We ran PBE on KNiI4 (space group P-1) and found that its volume of the conventional unit cell is 677.7 Å³ and its number of atoms in the cell is 18.
We ran PBEsol on RbO2I (space group Cmcm) and found that its volume of the conventional unit cell is 332.5 Å³, its number of formula units Z is 4 and its volume per atom is 20.78 Å³.